First-principles data

1. C14H26MnO20S2 [No. 2]: r²SCAN+U+rVV10 shifted to the HSE06 gap refractive index at long wavelengths 1.66, electronic permittivity 2.75, refractive index at 589 nm 1.69, birefringence at long wavelengths 0.251, birefringence at 589 nm 0.284, Abbe number 28
2. CaAg2F8 [No. 15]: r²SCAN shifted to the HSE06 gap refractive index at long wavelengths 1.67, electronic permittivity 2.78, refractive index at 589 nm 1.72, birefringence at long wavelengths 0.378, birefringence at 589 nm 0.435, Abbe number 16
3. Ca5Ge2As6 [No. 55]: r²SCAN shifted to the HSE06 gap refractive index at long wavelengths 3.44, electronic permittivity 11.8, refractive index at 589 nm 3.59, birefringence at long wavelengths 0.118, birefringence at 589 nm 0.154, onset of direct absorption at 1 per μm 0.74 eV
4. Fe2SeS3 [No. 6]: r²SCAN shifted to the HSE06 gap refractive index at long wavelengths 3.63, electronic permittivity 13.2, refractive index at 589 nm 4.26, birefringence at long wavelengths 0.366, birefringence at 589 nm 0.565, onset of direct absorption at 1 per μm 2.39 eV
5. Ac2ScCrO6 [No. 14]: r²SCAN+U shifted to the HSE06 gap refractive index at long wavelengths 2.09, electronic permittivity 4.36, refractive index at 589 nm 2.13, birefringence at long wavelengths 0.019, birefringence at 589 nm 0.020, Abbe number 42
6. C4H14Br2N2 [No. 14]: r²SCAN+rVV10 shifted to the HSE06 gap refractive index at long wavelengths 1.65, electronic permittivity 2.73, refractive index at 589 nm 1.67, birefringence at long wavelengths 0.021, birefringence at 589 nm 0.022, Abbe number 45
7. hureaulite (Mn5(HPO4)2(PO4)2·4H2O): r²SCAN+U shifted to the HSE06 gap refractive index at long wavelengths 1.64, electronic permittivity 2.70, refractive index at 589 nm 1.66, birefringence at long wavelengths 0.004, birefringence at 589 nm 0.004, Abbe number 68 [experiment: size of the birefringence = 0.012 (hureaulite, at 589 nm)]
8. Sn2MoO6 [No. 136]: r²SCAN+U shifted to the HSE06 gap refractive index at long wavelengths 2.15, electronic permittivity 4.63, refractive index at 589 nm 2.23, birefringence at long wavelengths 0.115, birefringence at 589 nm 0.104, onset of direct absorption at 1 per μm 2.01 eV